First-principles data

Q: What does r²SCAN give for Y$_{5}$PdGe$_{2}$ in Cmcm?
A: The net magnetic moment is 0.00 μB per formula unit.

Q: What does r²SCAN give for Ba$_{2}$Y(CO$_{3}$)$_{2}$F$_{3}$ in Pbcn?
A: The net magnetic moment is 0.00 μB per formula unit.

Q: What does r²SCAN give for Mg3InN in Pm-3m?
A: The net magnetic moment is 0.00 μB per formula unit.

Task: estimate the LAK result for TiTaO4 in I-4m2.
Answer: net magnetic moment 0.82 μB per formula unit

Q: What does r2SCAN+rVV10 give for Y$_{3}$Au$_{3}$Sb$_{4}$ in I$\bar{4}$3d?
A: The net magnetic moment is 0.00 μB per formula unit.

Q: What does r²SCAN give for MnS in Fm$\bar{3}$m (remark: not the ground state)?
A: The net magnetic moment is 4.68 μB per formula unit.

Q: What does r2SCAN+rVV10 give for Cs$_{2}$HgF in C2/m?
A: The net magnetic moment is 0.00 μB per formula unit.

Task: estimate the HSE result for C20H14MnO10 in P-1.
Answer: net magnetic moment 5.00 μB per formula unit

Task: estimate the r²SCAN result for Sr$_{2}$La$_{3}$C$_{10}$ in I4/mmm.
Answer: net magnetic moment 0.00 μB per formula unit

Task: estimate the r²SCAN result for LiCa$_{2}$BC$_{2}$ in P4$_{2}$/mnm.
Answer: net magnetic moment 0.00 μB per formula unit

Q: What does r²SCAN give for SrIr3B2 in P6/mmm?
A: The net magnetic moment is 0.00 μB per formula unit.

Q: What does SCAN give for Sb$_{2}$ScFeO$_{6}$ in R3m (remark: not the ground state)?
A: The net magnetic moment is 5.0 μB per formula unit.